Calculated properties

r2SCAN predicts that niobium vanadium silicide (Nb2VSi2) in P4/mbm, No. 127 has a ΔE_hull of 27 meV atom⁻¹, a cohesive energy Ec of 6.05 eV atom⁻¹, a density of states at the Fermi level of 0.40 per eV per atom, an unrenormalized Sommerfeld coefficient γ0 of 4.75 mJ/(mol K²) and a density of 6.47 g/cc. r2SCAN gives CuCrVS4 in Imma a ΔE_hull of 4 meV atom⁻¹, a cohesive energy Ec of 4.36 eV atom⁻¹, a density of states at the Fermi level of 0.33 per eV per atom, an unrenormalized Sommerfeld coefficient γ0 of 5.46 mJ/(mol K²) and a density of 4.10 g/cc. r2SCAN predicts that nickel ruthenium phosphide (NiRuP) in P4/nmm, No. 129 has a ΔE_hull of 8 meV atom⁻¹, a cohesive energy Ec of 5.36 eV atom⁻¹, a density of states at the Fermi level of 0.41 per eV per atom, an unrenormalized Sommerfeld coefficient γ0 of 2.91 mJ/(mol K²) and a density of 8.25 g/cc. r2SCAN gives Ca5Au2Zn intermetallic in I4/mcm, No. 140 a ΔE_hull of 6 meV atom⁻¹, a cohesive energy Ec of 2.89 eV atom⁻¹, a density of states at the Fermi level of 0.66 per eV per atom, an unrenormalized Sommerfeld coefficient γ0 of 12.48 mJ/(mol K²), a density of 4.80 g/cc and a ΔEf with SOC of -0.554 eV atom⁻¹. r2SCAN gives cobalt ruthenium phosphide (CoRuP) in F-43m, No. 216 a ΔE_hull of 90 meV atom⁻¹, a cohesive energy Ec of 5.20 eV atom⁻¹, a density of states at the Fermi level of 1.07 per eV per atom, an unrenormalized Sommerfeld coefficient γ0 of 7.53 mJ/(mol K²) and a density of 8.35 g/cc. r2SCAN gives Ag2Au3In2 intermetallic in C2/m, No. 12 a ΔE_hull of 75 meV atom⁻¹, a cohesive energy Ec of 3.09 eV atom⁻¹, a density of states at the Fermi level of 0.29 per eV per atom, an unrenormalized Sommerfeld coefficient γ0 of 4.69 mJ/(mol K²), a density of 12.59 g/cc and a ΔEf with SOC of -0.114 eV atom⁻¹. r2SCAN gives YSc2Zr intermetallic in C2/m, No. 12 a ΔE_hull of 62 meV atom⁻¹, a cohesive energy Ec of 4.41 eV atom⁻¹, a density of states at the Fermi level of 1.06 per eV per atom, an unrenormalized Sommerfeld coefficient γ0 of 9.96 mJ/(mol K²) and a density of 4.21 g/cc. r2SCAN predicts that BaPd6Sn4 intermetallic in P-6m2, No. 187 has a ΔE_hull of 27 meV atom⁻¹, a cohesive energy Ec of 4.21 eV atom⁻¹, a density of states at the Fermi level of 0.43 per eV per atom, an unrenormalized Sommerfeld coefficient γ0 of 11.1 mJ/(mol K²), a density of 9.37 g/cc and a ΔEf with SOC of -0.598 eV atom⁻¹. r2SCAN predicts that yttrium silver sulfide (Y6Ag2S) in P2_1/c, No. 14 has a ΔE_hull of 29 meV atom⁻¹, a cohesive energy Ec of 4.34 eV atom⁻¹, a density of states at the Fermi level of 0.80 per eV per atom, an unrenormalized Sommerfeld coefficient γ0 of 17.01 mJ/(mol K²) and a density of 5.22 g/cc. r2SCAN gives Ta3Nb3Ru2 in Immm a ΔE_hull of 30 meV atom⁻¹, a cohesive energy Ec of 7.24 eV atom⁻¹, a density of states at the Fermi level of 0.42 per eV per atom, an unrenormalized Sommerfeld coefficient γ0 of 7.84 mJ/(mol K²), a density of 12.62 g/cc and a ΔEf with SOC of -0.271 eV atom⁻¹. r2SCAN gives AgPd2O4 in C2/m a ΔE_hull of 123 meV atom⁻¹, a cohesive energy Ec of 3.56 eV atom⁻¹, a density of states at the Fermi level of 0.44 per eV per atom, an unrenormalized Sommerfeld coefficient γ0 of 7.35 mJ/(mol K²) and a density of 6.70 g/cc. r2SCAN gives palladium platinum silicide (PdPt3Si4) in Pm, No. 6 a ΔE_hull of 0.0 meV atom⁻¹, a cohesive energy Ec of 5.63 eV atom⁻¹, a density of states at the Fermi level of 0.23 per eV per atom, an unrenormalized Sommerfeld coefficient γ0 of 4.40 mJ/(mol K²), a density of 11.12 g/cc and a ΔEf with SOC of -0.634 eV atom⁻¹. r2SCAN gives lanthanum tin germanide (LaSnGe) in Cmcm, No. 63 a ΔE_hull of 96 meV atom⁻¹, a cohesive energy Ec of 4.35 eV atom⁻¹, a density of states at the Fermi level of 0.62 per eV per atom, an unrenormalized Sommerfeld coefficient γ0 of 4.41 mJ/(mol K²), a density of 6.74 g/cc and a ΔEf with SOC of -0.661 eV atom⁻¹. r2SCAN predicts that Y2V2Co15 in R-3m has a ΔE_hull of 21 meV atom⁻¹, a cohesive energy Ec of 4.73 eV atom⁻¹, a density of states at the Fermi level of 0.69 per eV per atom, an unrenormalized Sommerfeld coefficient γ0 of 31.0 mJ/(mol K²) and a density of 7.98 g/cc. r2SCAN predicts that Hf2Pd4Au3 intermetallic in C2/m, No. 12 has a ΔE_hull of 9 meV atom⁻¹, a cohesive energy Ec of 5.05 eV atom⁻¹, a density of states at the Fermi level of 0.40 per eV per atom, an unrenormalized Sommerfeld coefficient γ0 of 8.55 mJ/(mol K²), a density of 15.25 g/cc and a ΔEf with SOC of -0.689 eV atom⁻¹. r2SCAN gives cesium rhodium oxide (Cs2Rh3O6) in C2/m, No. 12 a ΔE_hull of 78 meV atom⁻¹, a cohesive energy Ec of 4.27 eV atom⁻¹, a density of states at the Fermi level of 0.27 per eV per atom, an unrenormalized Sommerfeld coefficient γ0 of 7.0 mJ/(mol K²) and a density of 6.51 g/cc.